DFT results

CsPbAs (space group R3m), (010) surface, 6.5 Å film by r2SCAN -> calculated bandgap energy 0.7 eV
La3Se2SF3 (space group R32, no. 155) by DSH+SOC -> calculated bandgap energy 2.6 eV
CuPtPSe2 (space group Cmc21, no. 36) by r2SCAN -> calculated bandgap energy 0.0 eV
SrNiPb2 (space group Cmcm, no. 63), pressurized to 3 GPa by vdW-DF-cx -> calculated bandgap energy 0.0 eV
MoPd2 (space group Cmcm, no. 63) by HSE06 -> calculated bandgap energy 0.0 eV
Al2Se2ICl (space group Cm) by HSE06 -> calculated bandgap energy 2.8 eV
SbInO3 (space group Pnma, no. 62), [010]–[001] shear strain: +3.6% by DSH -> calculated bandgap energy 3.3 eV
Ir2VTe6 (space group C2/m, no. 12) by r2SCAN -> calculated bandgap energy 0.0 eV
RbCrO3Cl (space group P21/c) by HSE06 -> calculated bandgap energy 4.4 eV
Pd7P3 (space group R-3) by r2SCAN -> calculated bandgap energy 0.0 eV; vs experimental value: band gap = 0 eV (rhombohedral, a metal, no gap)
Sr2Ag4SnBi3 (space group P-4m2, no. 115) by r²SCAN+rVV10 -> calculated bandgap energy 0.0 eV
Fe3Co2 (space group I4/mmm) by HSE06 -> calculated bandgap energy 0.0 eV
half-Heusler LiMgAs by DD-r²SCANH -> calculated bandgap energy 2.3 eV
Ni2RuRh (space group I-4m2, no. 119) by r2SCAN -> calculated bandgap energy 0.0 eV
SrPtAgGa2 (space group P4/nmm, no. 129) by r2SCAN -> calculated bandgap energy 0.0 eV
Tl3AsSeS2 (space group Cm, no. 8) by HSE06@PBE -> calculated bandgap energy 1.5 eV